First-principles data

1. MgPd2 in Pnma: DFT-r2SCAN interband ε2 (0.5 eV) 47, interband ε2 (0.75 eV) 35, interband ε2 (1 eV) 38, interband ε2 (1.25 eV) 36, interband ε2 (1.5 eV) 28, interband ε2 (2 eV) 17
2. NiPd4 in R-3m, rhombohedral: DFT-r2SCAN interband ε2 (0.5 eV) 83, interband ε2 (0.75 eV) 67, interband ε2 (1 eV) 50, interband ε2 (1.25 eV) 36, interband ε2 (1.5 eV) 28, interband ε2 (2 eV) 19
3. PdPt6Cu in P4/mmm, tetragonal: DFT-r2SCAN interband ε2 (3 eV) 10, interband ε2 (5 eV) 4.6
4. Sr3Mg8Zn3 in Immm: DFT-r2SCAN interband ε2 (0.5 eV) 85, interband ε2 (0.75 eV) 64, interband ε2 (1 eV) 46, interband ε2 (1.25 eV) 29, interband ε2 (1.5 eV) 22, interband ε2 (2 eV) 13
5. Mg4Pd2Au3 in C2/m: DFT-r2SCAN interband ε2 (3 eV) 8.3, interband ε2 (5 eV) 4.3
6. Ti6Sb2P in P-62m, hexagonal: DFT-r2SCAN interband ε2 (0.5 eV) 56, interband ε2 (0.75 eV) 37, interband ε2 (1 eV) 35, interband ε2 (1.25 eV) 38, interband ε2 (1.5 eV) 39, interband ε2 (2 eV) 17
7. BaPdPtIn2 in P4/nmm: DFT-r2SCAN interband ε2 (0.5 eV) 60, interband ε2 (0.75 eV) 38, interband ε2 (1 eV) 33, interband ε2 (1.25 eV) 25, interband ε2 (1.5 eV) 21, interband ε2 (2 eV) 13
8. Sn4PTe2Se in P2/m: r2SCAN+rVV10 interband ε2 (3 eV) 16, interband ε2 (5 eV) 3.6
9. Sm3Tl5 in Cmcm, orthorhombic: DFT-r2SCAN interband ε2 (3 eV) 15, interband ε2 (5 eV) 7.2
10. Y4Ag3Au2 in P-3m1, trigonal: DFT-r2SCAN interband ε2 (0.5 eV) 68, interband ε2 (0.75 eV) 54, interband ε2 (1 eV) 43, interband ε2 (1.25 eV) 31, interband ε2 (1.5 eV) 18, interband ε2 (2 eV) 11
11. Ca2Pd6P in R-3m, rhombohedral: DFT-r2SCAN interband ε2 (0.5 eV) 31, interband ε2 (0.75 eV) 47, interband ε2 (1 eV) 33, interband ε2 (1.25 eV) 27, interband ε2 (1.5 eV) 23, interband ε2 (2 eV) 12
12. Ca2Ir5Si4 in Fmmm, orthorhombic: DFT-r2SCAN interband ε2 (3 eV) 9.7, interband ε2 (5 eV) 6.8
13. Zn6Ga12Al in R-3, rhombohedral: DFT-r2SCAN interband ε2 (0.5 eV) 242, interband ε2 (0.75 eV) 141, interband ε2 (1 eV) 97, interband ε2 (1.25 eV) 71, interband ε2 (1.5 eV) 50, interband ε2 (2 eV) 25
14. Zr6RhAu in Pm-3, cubic: DFT-r2SCAN interband ε2 (3 eV) 10, interband ε2 (5 eV) 7.6
15. Zr2TaFe in P4mm, tetragonal: DFT-r2SCAN interband ε2 (3 eV) 17, interband ε2 (5 eV) 10
16. BaSr2Cu2 in P4/mbm, tetragonal: DFT-r2SCAN interband ε2 (0.5 eV) 68, interband ε2 (0.75 eV) 37, interband ε2 (1 eV) 30, interband ε2 (1.25 eV) 21, interband ε2 (1.5 eV) 16, interband ε2 (2 eV) 13
17. Ba2RuIrGe2 in P-4m2: r2SCAN+rVV10 interband ε2 (3 eV) 11, interband ε2 (5 eV) 6.5
18. Ca3YRh8 in R3m, rhombohedral: DFT-r2SCAN interband ε2 (3 eV) 13, interband ε2 (5 eV) 5.7
19. TiRhIrIn in F-43m, cubic: DFT-r2SCAN interband ε2 (3 eV) 29, interband ε2 (5 eV) 9.0
20. Pd3In in Pm-3m, cubic: DFT-r2SCAN interband ε2 (3 eV) 10, interband ε2 (5 eV) 5.3
21. Zr3Ni2Ru in P4/mmm, tetragonal: DFT-r2SCAN interband ε2 (0.5 eV) 83, interband ε2 (0.75 eV) 45, interband ε2 (1 eV) 34, interband ε2 (1.25 eV) 28, interband ε2 (1.5 eV) 24, interband ε2 (2 eV) 15
22. Y8Bi3AsTe4 in R-3m: r2SCAN+rVV10 interband ε2 (3 eV) 8.8, interband ε2 (5 eV) 10
23. Na2AsS2 in C2/m, monoclinic: DFT-r2SCAN interband ε2 (0.5 eV) 1.5, interband ε2 (0.75 eV) 0.29, interband ε2 (1 eV) 0.12, interband ε2 (1.25 eV) 0.07, interband ε2 (1.5 eV) 0.08, interband ε2 (2 eV) 0.25
24. Sc2RuIrGa4 in Amm2: DFT-r2SCAN interband ε2 (3 eV) 12, interband ε2 (5 eV) 8.7